crystal	symmetry	system	functional	result
Mg₂Cd₄TeSSe₄	C2/m, #12	-	PBEsol	formation enthalpy -0.68 eV per atom
Rh2AgSn2	-	(100) film, about 11 Å thick (on the ordered crystal's own axes), with Pd for the outermost Rh	HSE06	calculated band gap 0.00 eV
Sc5Ag3	P63/mcm	-	r2SCAN	Vzz(Ag) 4.26 ×10²¹ V/m²; electric field gradient asymmetry η at the silver nucleus 0.27
cubic TaC	-	-1.5% [111] uniaxial strain	r2SCAN	softest optical mode frequency at q = 0 (negative if unstable) 545.0 1/cm
double perovskite La₂MgPtO₆	-	(001) facet, a half layer of La₂O₂ termination above 2 O	r2SCAN	calculated surface band gap 2.27 eV
Hf2MoO4(PO4)2	Pbcn	-	r2SCAN	Vzz(Hf) -12.3 ×10²¹ V/m²; electric field gradient asymmetry η at the hafnium nucleus 0.26; size of the Hf NMR quadrupolar coupling CQ 1001 MHz; highest ν_NQR(Hf) 213 MHz; Vzz(Mo) 1.50 ×10²¹ V/m²; electric field gradient asymmetry η at the molybdenum nucleus 0.45
Y₂Ir₅B₄	Fmmm, #69	-	r2SCAN	DOS at EF with SOC 0.29 per eV per atom; cohesive energy including spin-orbit coupling 6.71 eV per atom
KAg₅S₃	P6̄2c, #190	V_{Ag}, Wyckoff site 6g, x = 0.47, y = 0, z = 0, growth conditions minimizing the defect's E_form	r2SCAN with HSE06 band edges	formation energy at the VBM for charge state +1 1.10 eV; formation energy at the VBM for charge state 0 1.22 eV; formation energy at the VBM for charge state -1 1.36 eV
Au₂TiAl	Fm3̄m, #225	V_{Au}⁰, in the gold-rich limit	r2SCAN	E_f (unrelaxed) 1.09 eV; change in total magnetic moment 0.0 Bohr magnetons
CuIn₂SbSe₂	I4̄m2, #119	-	PET-OMat-S+D3(BJ) (machine-learned potential)	softest optical mode frequency at q = 0 (negative if unstable) 29.98 1/cm
Ru2IrO5	Pmn21	-	r2SCAN	highest magnetic moment on any atom 0.72 Bohr magnetons; μ0M 0.00 T; absolute spin polarisation at the Fermi level 0.00 %
BaAgAs₂	Cmcm, #63	-	r2SCAN+rVV10	ωp 4.93 eV; Fermi-surface rms average of vF 8.58 ×10⁵ m/s; ρ0 × λ 18.8 ×10⁻¹⁶ Ω m²; smallest principal plasma frequency 1.16 eV; max. plasma freq. 6.77 eV; ρ × λ (best axis) 10.6 ×10⁻¹⁶ Ω m²
KNa2ScCl6	R3	-	r2SCAN+rVV10	E_above_hull 31 meV atom⁻¹; crystal binding energy relative to isolated atoms 3.85 eV per atom; density ρ 2.18 g/cm^3
YInF6	Fm-3m	In on Y's site, in the growth that favours it most	r2SCAN with HSE06 band edges	formation energy at the VBM for charge state 0 -0.09 eV; formation energy at the VBM for charge state -1 7.63 eV; formation energy at the VBM for charge state -2 15.98 eV
MgGaVO₄	P4₁22, #91	-	r2SCAN with spin–orbit coupling	V orbital magnetic moment (spin quantization axis along c) -0.012 Bohr magnetons; V orbital moment for magnetization along the a axis -0.035 Bohr magnetons
pyrite-type ZnO₂	-	biaxially strained by +1% in the (001) plane	PBEsol	softest optical mode frequency at q = 0 (negative if unstable) 124.3 1/cm
SrNi₂GeN	Cmcm, #63	-	r2SCAN	magnetic moment per atom 0.21 μB/atom
Cs₃Pb₂Br₃Cl₄	Immm, #71	-	r2SCAN shifted to the HSE06 gap with spin–orbit coupling	refractive index along the a axis at 589 nm 2.05; index of refraction along b at a wavelength of 589 nm 2.31; refractive index nc at 589 nm 2.03
Zr₂CoAl₃	R3̄m, #166	-	r2SCAN	stiffness coefficient c11 258 GPa; stiffness coefficient c12 60.7 GPa; stiffness coefficient c13 60.4 GPa; stiffness coefficient c33 246 GPa; stiffness coefficient c44 94.4 GPa; stiffness coefficient c14 1.7 GPa
Dy₃CoGaSe₇	P6₃, #173	-	r2SCAN	cv at 298 K 0.246 J g⁻¹ K⁻¹
Zr₆IrSn₂	P6̄2m, #189	-	r2SCAN	K0 119 GPa
Ti₃Co₄Rh	R3̄m, #166	-	PBEsol	calculated band gap 0.00 eV
HfH₂Se₂	C2/m, #12	(110) facet, 13.2 Å thick	mBEEF	E_vac − E_CBM 5.32 eV
Cu3Au-type HfIr₃(100) covered by rock-salt niobium nitride (100)	-	-	r2SCAN+rVV10	ideal work of separation 3.95 J/m²; closest atomic contact across the interface 2.19 Å; work function of NbN minus that of HfIr₃ -1.87 eV